Compound, Symmetry, Method, Remark, Formation energy from the elements [eV atom⁻¹], observed
delta-Al3Pd2, -, r²SCAN+rVV10, -, -0.8, -
SnPt5, "Cmmm, #65", r²SCAN+SOC, doubtful: it includes the strain energy of another functional's geometry, -0.2, -
AlKRb2Cl6, "Fm-3m, #225", r²SCAN+rVV10, -, -2.2, -
InMg7, "P-6m2, #187", DFT (r2SCAN), -, 0.0, -
VSbO5, "C2/c, #15", r²SCAN+U, -, -1.9, -
Cu2BaAs4, "I4/mmm, #139", r²SCAN+rVV10, -, -0.4, -
Cd3Pb3S2Te4, "P4mm, #99", PET-OMat-S (machine-learned potential), -, -0.3, -
B6TeO12, R-3, DFT (r2SCAN), -, -2.2, -
BeCu2ZrS4, I-42m, mBEEF, doubtful: it includes the strain energy of another functional's geometry, -0.9, -
OsNbB, "Pbam, #55", DFT (r2SCAN), -, -0.6, -
C40 TaSi2, P6422, B3LYP, -, -0.2, formation enthalpy = -116 kJ/mol (298 K)
PuB3F12, "P63/m, #176", DFT (r2SCAN), -, -3.3, -